Simulation summary

According to r2SCAN, Ca3Pa2Si10 (space group R-3m) has a density of 4.42 g/cm³, an energy above competing phases of 110 meV/atom, a cohesive energy of 4.74 eV/atom and a states at Fermi level of 0.34 per eV per atom.